Computed values

Q: What does GGA-PBEsol give for monoclinic InAl4P2Sb3 (space group Cm, no. 8)?
A: The conventional cell volume is 521.7 Å³, the number of atoms in the cell is 20 and the volume per atom is 26.09 Å³.

Q: What does r²SCAN+U give for hexagonal FeGaO3 (space group P6_3/mmc, no. 194)?
A: The conventional cell volume is 105.1 Å³ and the number of formula units Z is 2.

Task: estimate the rev-vdW-DF2 result for rhombohedral Au2Ag2SnSb (space group R3m, no. 160).
Answer: conventional cell volume (hexagonal axes, 18 atoms) 410.9 Å³ and volume per atom 22.83 Å³

Task: estimate the HSEsol result for monoclinic BaZnOTe (space group P2_1/m, no. 11).
Answer: conventional cell volume (Z = 2) 213.2 Å³ and volume per atom 26.65 Å³

Task: estimate the PBE+D3(BJ) result for Mg2PCl (space group R3m).
Answer: conventional cell volume (hexagonal axes) 299.5 Å³, number of formula units Z 3 and volume per atom 24.96 Å³

Task: estimate the GGA-PBEsol result for monoclinic Sn2Sb2SeTe4 (space group Cm, no. 8).
Answer: conventional cell volume 565.6 Å³ and number of atoms in the cell 18

Task: estimate the rVV10 result for trigonal Ge2Sc2Te5 (space group P-3m1, no. 164).
Answer: conventional cell volume (Z = 1) 267.8 Å³ and volume per atom 29.76 Å³

Q: What does GGA-PBEsol give for hexagonal CdS (space group P6_3/mmc, no. 194)?
A: The conventional cell volume (Z = 2) is 80.35 Å³.

Task: estimate the OFR2 result for trigonal Mg2Y2LuIn (space group P-3m1, no. 164).
Answer: conventional cell volume 153.3 Å³ and number of atoms in the cell 6

Q: What does r2SCAN meta-GGA give for ZnGe14Si17 (space group Pm)?
A: The conventional cell volume (Z = 1) is 681.0 Å³.

Task: estimate the PET-OMat-S (machine-learned potential) result for orthorhombic SrCu2SiTe4 (space group I222, no. 23).
Answer: conventional cell volume 474.9 Å³ and number of atoms in the cell 16

Task: estimate the HSE06 hybrid DFT result for monoclinic HfTaO3N (space group Pc, no. 7).
Answer: conventional cell volume (Z = 2) 129.6 Å³